* Ba2Y2Bi2S (I4/mmm): DFT (PBEsol) lowest optical phonon at the zone centre (negative if imaginary) 46.46 cm⁻¹
* silver bismuth selenide Ag3BiSe4 (P-43m): PET-OMAD-S (machine-learned potential) lowest optical phonon at the zone centre (negative if imaginary) 19.46 cm⁻¹
* Cs2SnHgBr6 (R-3): MACE-MPA-0+D3(BJ) (machine-learned potential) lowest optical phonon at the zone centre (negative if imaginary) 10.61 cm⁻¹
* VNa3S3Se (R3m), lattice fixed to that of Ag3VS3Se: DFT (PBEsol) lowest optical phonon at the zone centre (negative if imaginary) -123.4 cm⁻¹